Calculated properties

r²SCAN+U gives Sr3Co2TaO9 (space group #5) a largest local spin moment inside an integration sphere of 2.64 μB and a min E(other magnetic orders) − min E(altermagnetic orders) of -162 meV per magnetic atom.
DFT (r2SCAN) gives antiperovskite Mn3ZnN a largest local spin moment inside an integration sphere of 3.02 μB. Experimentally, it has an ordered moment of 0.617 μB (cubic, for Mn, 4.2 K, Mn I site).
DFT (r2SCAN) predicts that Hf6FeGa2 (space group #189) has a largest local spin moment inside an integration sphere of 1.31 μB.
r²SCAN+U predicts that Ra2ScPuO6 (space group #225) has a largest local spin moment inside an integration sphere of 2.77 μB.
DFT (r2SCAN) gives Sr2ScUS6 (space group #14) a largest local spin moment inside an integration sphere of 1.17 μB and a min E(other magnetic orders) − min E(altermagnetic orders) of -0.8 meV per magnetic atom.
DFT (r2SCAN) predicts that Na3Ca2US6 (space group #12) has a largest local spin moment inside an integration sphere of 1.20 μB.
r²SCAN+U predicts that Na2MgMnO4 (space group P2/m) has a largest local spin moment inside an integration sphere of 2.68 μB.
DFT (r2SCAN) predicts that MnRu5Al6 (space group Immm) has a largest local spin moment inside an integration sphere of 3.58 μB.
DFT (r2SCAN) gives Ca2MnPt3 (space group R-3m) a largest local spin moment inside an integration sphere of 3.93 μB.
r²SCAN+U predicts that Sc2V3O8 (space group P-1) has a largest local spin moment inside an integration sphere of 1.47 μB.
DFT (r2SCAN) gives CmAsO3 (space group #11) a largest local spin moment inside an integration sphere of 6.54 μB.
r²SCAN+rVV10 gives Ba3MnNpS6 (space group #167) a largest local spin moment inside an integration sphere of 4.28 μB and a min E(other magnetic orders) − min E(altermagnetic orders) of -4.0 meV per magnetic atom.
DFT (r2SCAN) gives UVN2 (space group #62) a largest local spin moment inside an integration sphere of 1.14 μB, a mean spin-splitting energy over the uppermost 1 eV of the occupied bands of 0.024 eV, a mean spin-splitting energy over the first 1 eV of the unoccupied bands of 0.017 eV and a largest transport spin polarization of 15 %.
r²SCAN+U gives SrEuNiO2Br2 (space group #107) a largest local spin moment inside an integration sphere of 6.68 μB.
DFT (r2SCAN) gives MnRhPdGe (space group #119) a largest local spin moment inside an integration sphere of 3.99 μB.
r²SCAN+rVV10 predicts that PbTcCl6 (space group C2/m) has a largest local spin moment inside an integration sphere of 2.00 μB.